DFT results

compound & space group & method & result \\
\hline
tetragonal HfTi$_2$Bi & P4/mmm, no. 123 & r²SCAN & per-atom electron population of the occupied Bi(6p) states 3.7; centre of gravity of the occupied Bi 6p states with respect to the Fermi energy -3.55 eV \\
hexagonal La$_5$CoPb$_3$ & P6$_3$/mcm, no. 193 & r²SCAN & per-atom electron population of the occupied Pb(6s) states 1.5; centre of gravity of the occupied Pb 6s states with respect to the Fermi energy -8.28 eV; per-atom electron population of the occupied Pb(6p) states 2.9; centre of gravity of the occupied Pb 6p states with respect to the Fermi energy -1.46 eV \\
LaZn5Ga7 & Imm2 & r²SCAN & per-atom electron population of the occupied Ga(4s) states 1.3; centre of gravity of the occupied Ga 4s states with respect to the Fermi energy -6.17 eV; per-atom electron population of the occupied Ga(4p) states 2.3; centre of gravity of the occupied Ga 4p states with respect to the Fermi energy -4.11 eV \\
orthorhombic Sc$_3$Se$_4$ & Cmmm, no. 65 & r²SCAN & per-atom electron population of the occupied Sc(3d) states 1.8; per-atom electron population of the occupied Se(4p) states 4.7; centre of gravity of the occupied Se 4p states with respect to the Fermi energy -4.05 eV \\
tetragonal CaV$_2$Ga$_4$ & I4/mmm, no. 139 & r²SCAN & per-atom electron population of the occupied V(3d) states 4.0; centre of gravity of the occupied V 3d states with respect to the Fermi energy -1.50 eV; per-atom electron population of the occupied Ga(4s) states 1.1; centre of gravity of the occupied Ga 4s states with respect to the Fermi energy -6.90 eV; per-atom electron population of the occupied Ga(4p) states 2.4; centre of gravity of the occupied Ga 4p states with respect to the Fermi energy -3.24 eV \\
triclinic KAlH$_4$P$_4$O$_{14}$ & P-1, no. 2 & r²SCAN+rVV10 & per-atom electron population of the occupied K(3p) states 6.0; band center ε_3p − E$_{VBM}$ of occupied K states -10.50 eV; per-atom electron population of the occupied Al(3p) states 0.8; band center ε_3p − E$_{VBM}$ of occupied Al states -5.17 eV; per-atom electron population of the occupied H(1s) states 0.4; band center ε_1s − E$_{VBM}$ of occupied H states -7.49 eV \\
orthorhombic La$_2$AuZn$_3$ & Pmm2, no. 25 & r²SCAN & per-atom electron population of the occupied La(5d) states 2.6; centre of gravity of the occupied La 5d states with respect to the Fermi energy -2.09 eV; per-atom electron population of the occupied La(4f) states 0.2; centre of gravity of the occupied La 4f states with respect to the Fermi energy -1.47 eV; per-atom electron population of the occupied Au(5d) states 9.6; centre of gravity of the occupied Au 5d states with respect to the Fermi energy -5.00 eV \\
hexagonal KSnBi & P6$_3$mc, no. 186 & r²SCAN+rVV10 & per-atom electron population of the occupied K(3p) states 6.0; band center ε_3p − E$_{VBM}$ of occupied K states -15.34 eV; per-atom electron population of the occupied Sn(5s) states 1.6; band center ε_5s − E$_{VBM}$ of occupied Sn states -6.90 eV; per-atom electron population of the occupied Sn(5p) states 2.6; band center ε_5p − E$_{VBM}$ of occupied Sn states -2.28 eV \\
monoclinic KCuCoBr$_5$ & C2/c, no. 15 & r²SCAN+U+rVV10 & per-atom electron population of the occupied K(3p) states 6.0; band center ε_3p − E$_{VBM}$ of occupied K states -12.23 eV; per-atom electron population of the occupied Cu(3d) states 9.5; band center ε_3d − E$_{VBM}$ of occupied Cu states -2.09 eV; per-atom electron population of the occupied Co(3d) states 7.3; band center ε_3d − E$_{VBM}$ of occupied Co states -3.35 eV \\
AgAu5Zn & P4/mmm & r²SCAN & per-atom electron population of the occupied Ag(4d) states 9.9; centre of gravity of the occupied Ag 4d states with respect to the Fermi energy -4.54 eV; per-atom electron population of the occupied Au(5d) states 9.8; centre of gravity of the occupied Au 5d states with respect to the Fermi energy -4.46 eV; per-atom electron population of the occupied Zn(3d) states 10; centre of gravity of the occupied Zn 3d states with respect to the Fermi energy -7.70 eV \\
orthorhombic WRh$_2$Pt & Amm2, no. 38 & r²SCAN & per-atom electron population of the occupied W(5d) states 4.7; centre of gravity of the occupied W 5d states with respect to the Fermi energy -3.76 eV; per-atom electron population of the occupied Rh(4d) states 8.2; centre of gravity of the occupied Rh 4d states with respect to the Fermi energy -3.35 eV; per-atom electron population of the occupied Pt(5d) states 8.8; centre of gravity of the occupied Pt 5d states with respect to the Fermi energy -4.57 eV \\
rhombohedral Cs$_2$LiMoCl$_6$ & R-3m, no. 166 & r²SCAN+U+rVV10 & per-atom electron population of the occupied Cs(5p) states 6.0; band center ε_5p − E$_{VBM}$ of occupied Cs states -6.50 eV; per-atom electron population of the occupied Mo(4d) states 4.5; band center ε_4d − E$_{VBM}$ of occupied Mo states -2.52 eV; per-atom electron population of the occupied Cl(3p) states 5.6; band center ε_3p − E$_{VBM}$ of occupied Cl states -2.09 eV \\
monoclinic Ba$_5$Co$_5$O$_{13}$Cl & C2/m, no. 12 & r²SCAN+U & per-atom electron population of the occupied Ba(5p) states 5.9; band center ε_5p − E$_{VBM}$ of occupied Ba states -11.48 eV; per-atom electron population of the occupied Co(3d) states 7.0; band center ε_3d − E$_{VBM}$ of occupied Co states -3.99 eV; per-atom electron population of the occupied Cl(3p) states 5.8; band center ε_3p − E$_{VBM}$ of occupied Cl states -3.10 eV \\
orthorhombic MgCd$_2$Se$_2$S & Cmc2$_1$, no. 36 & r²SCAN+rVV10 & per-atom electron population of the occupied Cd(4d) states 10; band center ε_4d − E$_{VBM}$ of occupied Cd states -7.52 eV; per-atom electron population of the occupied Se(4p) states 5.3; band center ε_4p − E$_{VBM}$ of occupied Se states -1.65 eV; per-atom electron population of the occupied S(3p) states 5.3; band center ε_3p − E$_{VBM}$ of occupied S states -2.10 eV \\
tetragonal In$_3$Te$_2$Se & I4/mmm, no. 139 & r²SCAN+rVV10 & per-atom electron population of the occupied In(5s) states 1.4; centre of gravity of the occupied In 5s states with respect to the Fermi energy -4.78 eV; per-atom electron population of the occupied In(5p) states 1.5; per-atom electron population of the occupied Te(5s) states 1.7; centre of gravity of the occupied Te 5s states with respect to the Fermi energy -11.80 eV; per-atom electron population of the occupied Te(5p) states 4.2 \\
Ca3Ni2Si7 & Cmmm & r²SCAN & per-atom electron population of the occupied Ni(3d) states 8.9; centre of gravity of the occupied Ni 3d states with respect to the Fermi energy -2.81 eV; per-atom electron population of the occupied Si(3p) states 3.1; centre of gravity of the occupied Si 3p states with respect to the Fermi energy -3.43 eV \\
monoclinic CsAcZnO$_3$ & P2$_1$/m, no. 11 & r²SCAN & per-atom electron population of the occupied Cs(5p) states 5.9; band center ε_5p − E$_{VBM}$ of occupied Cs states -7.60 eV; per-atom electron population of the occupied Zn(3d) states 9.9; band center ε_3d − E$_{VBM}$ of occupied Zn states -5.01 eV; per-atom electron population of the occupied Ac(6d) states 1.2; band center ε_6d − E$_{VBM}$ of occupied Ac states -1.64 eV \\
hexagonal SrNi$_3$Si$_2$ & P6$_3$/mmc, no. 194 & r²SCAN & per-atom electron population of the occupied Ni(3d) states 8.9; centre of gravity of the occupied Ni 3d states with respect to the Fermi energy -2.17 eV; per-atom electron population of the occupied Si(3p) states 3.3; centre of gravity of the occupied Si 3p states with respect to the Fermi energy -3.50 eV \\
monoclinic Ba$_2$BiV$_2$O$_7$(PO$_4$) & P2$_1$/c, no. 14 & r²SCAN & per-atom electron population of the occupied Ba(5p) states 5.9; band center ε_5p − E$_{VBM}$ of occupied Ba states -10.09 eV; per-atom electron population of the occupied Bi(6s) states 1.8; band center ε_6s − E$_{VBM}$ of occupied Bi states -7.68 eV; per-atom electron population of the occupied Bi(6p) states 1.2; band center ε_6p − E$_{VBM}$ of occupied Bi states -3.93 eV \\
Sr2PdZn4Ge3 & P-4m2 & r²SCAN & per-atom electron population of the occupied Ge(4p) states 4.0; centre of gravity of the occupied Ge 4p states with respect to the Fermi energy -2.79 eV \\
triclinic Cs(C$_2$HO$_4$)(C$_2$H$_2$O$_4$)·2H$_2$O & P-1, no. 2 & r²SCAN+rVV10 & per-atom electron population of the occupied Cs(5p) states 6.0; band center ε_5p − E$_{VBM}$ of occupied Cs states -5.36 eV; per-atom electron population of the occupied H(1s) states 0.4; band center ε_1s − E$_{VBM}$ of occupied H states -7.45 eV; per-atom electron population of the occupied C(2p) states 1.9; band center ε_2p − E$_{VBM}$ of occupied C states -6.36 eV \\
monoclinic Ag$_3$SbBr$_2$F$_6$ & C2/m, no. 12 & r²SCAN & per-atom electron population of the occupied Br(4p) states 5.5; band center ε_4p − E$_{VBM}$ of occupied Br states -2.51 eV; per-atom electron population of the occupied F(2p) states 5.6; band center ε_2p − E$_{VBM}$ of occupied F states -5.01 eV \\
trigonal HfZr$_3$C$_2$Sb$_2$ & P3m1, no. 156 & r²SCAN & per-atom electron population of the occupied Sb(5p) states 3.5; centre of gravity of the occupied Sb 5p states with respect to the Fermi energy -3.37 eV \\
monoclinic LiSn$_2$IBr$_4$ & C2/m, no. 12 & r²SCAN+rVV10 & per-atom electron population of the occupied Sn(5s) states 2.0; band center ε_5s − E$_{VBM}$ of occupied Sn states -5.25 eV; per-atom electron population of the occupied Sn(5p) states 1.5; per-atom electron population of the occupied I(5p) states 5.3; band center ε_5p − E$_{VBM}$ of occupied I states -1.41 eV; per-atom electron population of the occupied Br(4p) states 5.4 \\
monoclinic Sc$_6$SnSe$_3$S$_2$ & C2/m, no. 12 & r²SCAN & per-atom electron population of the occupied Se(4p) states 4.8; centre of gravity of the occupied Se 4p states with respect to the Fermi energy -4.83 eV; per-atom electron population of the occupied S(3p) states 4.7; centre of gravity of the occupied S 3p states with respect to the Fermi energy -5.68 eV \\
Y4CS3 & Cmmm & r²SCAN & per-atom electron population of the occupied Y(4d) states 2.0; per-atom electron population of the occupied C(2p) states 3.4; centre of gravity of the occupied C 2p states with respect to the Fermi energy -2.32 eV; per-atom electron population of the occupied S(3p) states 4.7; centre of gravity of the occupied S 3p states with respect to the Fermi energy -5.10 eV \\
triclinic Bi$_2$FeGaO$_6$ & P1, no. 1 & r²SCAN+U & per-atom electron population of the occupied Bi(6s) states 1.7; band center ε_6s − E$_{VBM}$ of occupied Bi states -8.36 eV; per-atom electron population of the occupied Bi(6p) states 1.4; band center ε_6p − E$_{VBM}$ of occupied Bi states -3.48 eV; per-atom electron population of the occupied Fe(3d) states 5.7; band center ε_3d − E$_{VBM}$ of occupied Fe states -5.40 eV \\
orthorhombic Ni$_3$GeAs & Pmmn, no. 59 & r²SCAN & per-atom electron population of the occupied Ni(3d) states 8.9; centre of gravity of the occupied Ni 3d states with respect to the Fermi energy -2.25 eV; per-atom electron population of the occupied Ge(4s) states 1.5; centre of gravity of the occupied Ge 4s states with respect to the Fermi energy -9.82 eV; per-atom electron population of the occupied Ge(4p) states 3.0; centre of gravity of the occupied Ge 4p states with respect to the Fermi energy -4.62 eV \\
rhombohedral BaCaCuGa & R3m, no. 160 & r²SCAN+rVV10 & per-atom electron population of the occupied Ga(4p) states 3.3; centre of gravity of the occupied Ga 4p states with respect to the Fermi energy -1.76 eV \\
orthorhombic AcMoO$_3$ & Imma, no. 74 & r²SCAN+U & per-atom electron population of the occupied Ac(6d) states 1.1; band center ε_6d − E$_{VBM}$ of occupied Ac states -4.15 eV; per-atom electron population of the occupied Ac(5f) states 0.4; band center ε_5f − E$_{VBM}$ of occupied Ac states -3.65 eV; per-atom electron population of the occupied Mo(4d) states 4.1; band center ε_4d − E$_{VBM}$ of occupied Mo states -2.81 eV \\
orthorhombic Y$_3$PdSi$_2$ & Pnma, no. 62 & r²SCAN & per-atom electron population of the occupied Y(4d) states 2.0; centre of gravity of the occupied Y 4d states with respect to the Fermi energy -2.16 eV; per-atom electron population of the occupied Pd(4d) states 9.2; centre of gravity of the occupied Pd 4d states with respect to the Fermi energy -3.95 eV; per-atom electron population of the occupied Si(3p) states 3.3; centre of gravity of the occupied Si 3p states with respect to the Fermi energy -2.22 eV \\
hexagonal Sc$_5$ZnIn$_3$ & P6$_3$/mcm, no. 193 & r²SCAN & per-atom electron population of the occupied Sc(3d) states 1.8; centre of gravity of the occupied Sc 3d states with respect to the Fermi energy -1.35 eV; per-atom electron population of the occupied Zn(3d) states 10; centre of gravity of the occupied Zn 3d states with respect to the Fermi energy -7.36 eV; per-atom electron population of the occupied In(5s) states 1.3; centre of gravity of the occupied In 5s states with respect to the Fermi energy -5.71 eV \\